Calculated properties

[r2SCAN] Sr2MgIr2 (space group C2/c): convex hull distance ΔE_hull = 62 meV/atom, atomisation energy per atom = 4.19 eV atom⁻¹, electronic DOS g(EF) = 0.54 per eV per atom, bare electronic specific heat coefficient γ = 6.35 mJ/(mol K²), ρ_calc = 7.98 g/cc, heat of formation with spin-orbit effects included = -0.267 eV atom⁻¹
[r2SCAN] AlPd8Pt2 (space group C2/m, no. 12): convex hull distance ΔE_hull = 8 meV/atom, atomisation energy per atom = 4.60 eV atom⁻¹, electronic DOS g(EF) = 1.24 per eV per atom, bare electronic specific heat coefficient γ = 32.0 mJ/(mol K²), ρ_calc = 12.95 g/cc, heat of formation with spin-orbit effects included = -0.264 eV atom⁻¹
[r2SCAN] Al10CeMn2 (space group Cmcm, no. 63): convex hull distance ΔE_hull = 0.0 meV/atom, atomisation energy per atom = 3.86 eV atom⁻¹, electronic DOS g(EF) = 0.52 per eV per atom, bare electronic specific heat coefficient γ = 15.9 mJ/(mol K²), ρ_calc = 4.08 g/cc
[r2SCAN] Ca2MgPd3Sn4 (space group P-4m2): convex hull distance ΔE_hull = 81 meV/atom, atomisation energy per atom = 3.74 eV atom⁻¹, electronic DOS g(EF) = 0.45 per eV per atom, bare electronic specific heat coefficient γ = 10.7 mJ/(mol K²), ρ_calc = 6.51 g/cc, heat of formation with spin-orbit effects included = -0.617 eV atom⁻¹
[r2SCAN] Ge2MnPt9 (space group P4/mmm, no. 123): convex hull distance ΔE_hull = 65 meV/atom, atomisation energy per atom = 5.50 eV atom⁻¹, electronic DOS g(EF) = 0.57 per eV per atom, bare electronic specific heat coefficient γ = 16.1 mJ/(mol K²), ρ_calc = 17.89 g/cc, heat of formation with spin-orbit effects included = -0.299 eV atom⁻¹
[r2SCAN+rVV10] Sr8PN2 (space group C2/m): convex hull distance ΔE_hull = 130 meV/atom, atomisation energy per atom = 3.17 eV atom⁻¹, electronic DOS g(EF) = 0.21 per eV per atom, bare electronic specific heat coefficient γ = 5.5 mJ/(mol K²), ρ_calc = 2.71 g/cc
[r2SCAN] Pb4Pu5 (space group P6_3/mcm, no. 193): convex hull distance ΔE_hull = 0.0 meV/atom, atomisation energy per atom = 3.53 eV atom⁻¹, electronic DOS g(EF) = 1.26 per eV per atom, bare electronic specific heat coefficient γ = 26.64 mJ/(mol K²), ρ_calc = 13.01 g/cc, heat of formation with spin-orbit effects included = -0.465 eV atom⁻¹
[r2SCAN+rVV10] Ba2NPtRh (space group P4/mmm, no. 123): convex hull distance ΔE_hull = 68 meV/atom, atomisation energy per atom = 4.89 eV atom⁻¹, electronic DOS g(EF) = 0.07 per eV per atom, bare electronic specific heat coefficient γ = 0.80 mJ/(mol K²), ρ_calc = 8.17 g/cc, heat of formation with spin-orbit effects included = -0.619 eV atom⁻¹
[r2SCAN] NiRu4Al5 (space group P4/mmm): convex hull distance ΔE_hull = 31 meV/atom, atomisation energy per atom = 5.50 eV atom⁻¹, electronic DOS g(EF) = 0.65 per eV per atom, bare electronic specific heat coefficient γ = 15.3 mJ/(mol K²), ρ_calc = 7.64 g/cc
[r2SCAN] HfWFe4 (space group F-43m): convex hull distance ΔE_hull = 138 meV/atom, atomisation energy per atom = 5.49 eV atom⁻¹, electronic DOS g(EF) = 0.95 per eV per atom, bare electronic specific heat coefficient γ = 13.44 mJ/(mol K²), ρ_calc = 11.87 g/cc, heat of formation with spin-orbit effects included = 0.006 eV atom⁻¹
[r2SCAN] AgPt5 (space group P4/mmm, no. 123): convex hull distance ΔE_hull = 32 meV/atom, atomisation energy per atom = 5.21 eV atom⁻¹, electronic DOS g(EF) = 1.36 per eV per atom, bare electronic specific heat coefficient γ = 19.20 mJ/(mol K²), ρ_calc = 19.24 g/cc, heat of formation with spin-orbit effects included = 0.010 eV atom⁻¹
[r2SCAN] AgRhSr (space group Imma, no. 74): convex hull distance ΔE_hull = 49 meV/atom, atomisation energy per atom = 3.60 eV atom⁻¹, electronic DOS g(EF) = 0.71 per eV per atom, bare electronic specific heat coefficient γ = 5.04 mJ/(mol K²), ρ_calc = 7.93 g/cc